Computed values

r²SCAN+rVV10 predicts that PbGe5Te6 [Cm] has a net magnetic moment of 0.0 μB per atom.

GGA-PBE predicts that ordered NaI0.25Cl0.75 [Cmcm] has a net magnetic moment of 0.0 μB per atom.